Calculated properties

Task: estimate the DFT (PBEsol) result for ScAsSb (P4/nmm) (remark: doubtful).
Answer: DOS within ~0.2 eV of E_F 0.592 states/eV per atom

Q: What does optPBE-vdW give for a film, in (001) orientation, of SrCuSn2 (thickness ≈ 9 Å, Ge substituted for the outermost Sn)?
A: The DOS within ~0.2 eV of E_F is 0.504 states/eV per atom.